Calculated properties

| compound | symmetry | case | functional | average volume per atom [Å3/atom] |
|---|---|---|---|---|
| Ta2Ru | C2/m | +2.4% uniaxial strain along [100] | PBEsol | 16.4 |
| Fe0.25Al3.75C3 | R-3m | random solid solution | r2SCAN | 11.5 |